orthorhombic Ti2V2SiGe3 (space group Fmm2) | PET-OMat-S (machine-learned potential) | unit cell volume (32 atoms) 483.2 Å³